Calculated properties

At the HSEsol level, LaTaO4 (lanthanum tantalate) [C2/c] shows a volume of the conventional unit cell of 321.6 Å³ and a number of formula units Z of 4.
According to DFT (LDA), SnPbO2 [P4mm] has a volume of the conventional unit cell of 70.51 Å³ and a number of atoms in the cell of 4.
At the r²SCAN+U level, Li2Co3MnO8 [C2/m] shows a volume of the conventional unit cell of 256.5 Å³ and a number of atoms in the cell of 28.
According to EAM (force field), PdNi2 [P-3m1] has a volume of the conventional unit cell of 37.44 Å³ and a number of formula units Z of 1.
According to PBEsol+D3(BJ), InTe (indium monotelluride) [P63/mmc] has a volume of the conventional unit cell (Z = 4) of 265.5 Å³ and a volume per atom of 33.19 Å³.
At the r²SCAN+U level, Fe3GaO6 [P-1] shows a volume of the conventional unit cell of 220.0 Å³ and a number of formula units Z of 2.
At the r²SCAN+D3 level, KSb4F13 [I4/m] shows a volume of the conventional unit cell (Z = 2) of 556.6 Å³.
According to DFT-r2SCAN, FePt2Rh [I-4m2] (remark: doubtful) has a volume of the conventional unit cell (Z = 2) of 114.6 Å³.
According to DFT-r2SCAN, PNO [P32] has a volume of the conventional unit cell of 100.6 Å³, a number of formula units Z of 3 and a volume per atom of 11.18 Å³.
At the DFT-r2SCAN level, Y3NiPd [R-3] shows a volume of the conventional unit cell (hexagonal axes) of 2120 Å³ and a number of atoms in the cell of 90.
At the r²SCANh level, Ce3Ga3Ge2O10S3 [P-62c] shows a volume of the conventional unit cell of 653.9 Å³ and a number of formula units Z of 2.
According to SevenNet-l3i5 (machine-learned potential), SnZrO3 [P4mm] has a volume of the conventional unit cell (Z = 1) of 75.34 Å³.